DFT results

* MgInSnBi (P4mm): TM formation energy -0.09 eV/atom
* CaZn2In2 (I4/mmm): DFT-r2SCAN field gradient Vzz (Ca) 1.22 ×10²¹ V/m², field gradient's asymmetry (Ca) 0.00, quadrupole coupling size (Ca) 1.20 MHz, highest NQR line (Ca) 0.257 MHz, field gradient Vzz (Zn) -3.57 ×10²¹ V/m², field gradient's asymmetry (Zn) 0.00
* PdNiGe2 (P4mm): DFT (LDA) (remark: doubtful: it includes the strain energy of another functional's geometry) formation energy -0.32 eV/atom
* ZnCoFe4O8 (F-43m): r2SCAN+U formation energy -1.65 eV/atom